DFT results

Task: estimate the r2SCAN result for RhPtGe$_2$ (Pmn2$_1$, orthorhombic).
Answer: reflectance (450 nm) 52 %, reflectance (550 nm) 51 %, reflectance (633 nm) 50 % and reflectance (650 nm) 50 %

Q: What does r2SCAN+U+rVV10 give for MnICl (P2$_1$/m, monoclinic)?
A: The net moment is 0.00 μB per atom.

Q: What does r2SCAN give for Ca$_6$Au$_5$As (Immm, orthorhombic)?
A: The theoretical band gap with spin-orbit coupling is 0.00 eV.

Q: What does r2SCAN+rVV10 give for a neutral missing Ag atom in Ag$_2$HgSiSe$_4$ (I$\bar{4}$2m, tetragonal) (in the silver-rich limit)?
A: The unrelaxed formation energy is 0.79 eV.

Task: estimate the r2SCAN result for SrLaCuS$_3$ (Cmcm, orthorhombic).
Answer: mean Bader charge (Sr) 1.56 e, mean Bader charge (La) 1.88 e, mean Bader charge (Cu) 0.39 e and mean Bader charge (S) -1.27 e

Task: estimate the r2SCAN+rVV10 result for InAs$_2$Se$_6$ (C2/c, monoclinic).
Answer: shear modulus 8.3 GPa, Young's modulus 21.2 GPa, Poisson ratio 0.27, density 4.45 g/cm³, hydrostatic bulk modulus 10.9 GPa and universal anisotropy index 4.1

Task: estimate the r2SCAN with HSE06 band edges result for N on the As site in RhAs$_2$ (P2$_1$/c, monoclinic) (4e site at (0.16, 0.13, 0.82), most favorable growth conditions for the defect).
Answer: formation energy with Fermi level in mid gap 3.31 eV

Q: What does r2SCAN+rVV10 give for Ba$_3$Bi$_2$F (Cmcm, orthorhombic)?
A: The bulk modulus is 34 GPa.

Q: What does r2SCAN+U+rVV10 give for TlVF2 (R-3m)?
A: The field gradient Vzz (Tl) is 37.3 ×10²¹ V/m², the field gradient's asymmetry (Tl) is 0.09, the field gradient Vzz (V) is 1.45 ×10²¹ V/m², the field gradient's asymmetry (V) is 0.07, the quadrupole coupling size (V) is 1.82 MHz and the highest NQR line (V) is 0.391 MHz.

Q: What does r2SCAN+D3(BJ) give for a neutral Pt-on-Ir antisite in Zr2IrPt3Si4 (P-4m2) (40-atom cell, from the pure elements)?
A: The defect formation energy is 0.49 eV.

Task: estimate the r2SCAN result for VFeNiIr (Pmmm, orthorhombic).
Answer: site moments (V) -1.32 μB, site moments (Fe) 2.81 μB, site moments (Ni) 0.28 μB and site moments (Ir) 0.29 μB

Task: estimate the r2SCAN result for V3S4 (P63/m).
Answer: mean Bader charge (V) 1.44 e and mean Bader charge (S) -1.08 e

Task: estimate the r2SCAN result for Mg$_{16}$PdAl$_{12}$ (R3m, rhombohedral).
Answer: volume 19.3 Å³ per atom

Q: What does r2SCAN give for the Sc$_2$Ge$_3$ (0 1 0) surface (Immm, orthorhombic) (Ge-terminated, with Sc$_2$Ge beneath)?
A: The tensile surface stress averaged over directions is 1.6 N/m.

Task: estimate the r2SCAN result for half-Heusler HfIrSb (F-43m).
Answer: lattice constant a 6.300 Å, density 13.08 g/cm³ and mean distance to the nearest neighbour 2.728 Å

Q: What does HSE06 give for Mg on the Cu site in lapieite (CuNiSbS$_3$)?
A: The transition level above valence band (+1/0) is 1.06 eV and the transition level below conduction band (+1/0) is 0.37 eV.

Q: What does HSE06 with spin–orbit coupling give for p-type carriers in Sr$_4$Bi$_2$O (I4/mmm, tetragonal)?
A: The highest power factor over relaxation time (300 K) is 4.7 ×10¹⁰ W/(m K² s), the highest power factor over relaxation time (600 K) is 13 ×10¹⁰ W/(m K² s) and the highest power factor over relaxation time (900 K) is 20 ×10¹⁰ W/(m K² s).

Q: What does r2SCAN give for KH$_2$PO$_4$ (P2/c, monoclinic)?
A: The electrons per atom (filled shells, O 2p) is 5.0 and the band centre from the valence band top (filled shells, O 2p) is -2.85 eV.

Task: estimate the M08-SO result for CsRbK$_4$Te$_2$H$_2$ (I4/mmm, tetragonal) (-1.5% strain applied along the [110] axis).
Answer: theoretical smallest direct gap 4.696 eV

Q: What does r2SCAN give for the (211) surface of Ni2TaGa (Fm-3m) (no spin)?
A: The work function is 4.44 eV.

Task: estimate the r2SCAN result for Ni$_6$AuZn$_2$ (C2/m, monoclinic).
Answer: elastic constant (C46) -7.5 GPa

Task: estimate the r2SCAN result for Be on the In site paired with C on the P site in InP (remark: Be_In–C_P(+3) has rearranged away from the named sites).
Answer: metastable transition level above valence band (+3/+2) 0.03 eV

Task: estimate the HSE06+BSE result for CH3SiNO (Pnma) (+2% biaxial strain in the (001) plane).
Answer: binding energy of the lowest direct exciton 3.007 eV, energy of the lowest bright exciton 6.111 eV and refractive index at 589 nm with excitons 1.663

Task: estimate the r2SCAN+U result for the calcium-ferrite-type CaCr$_2$O$_4$ (1 0 0) surface (Ca-terminated, with O beneath).
Answer: moment within spheres of topmost atoms (Cr) 2.33 μB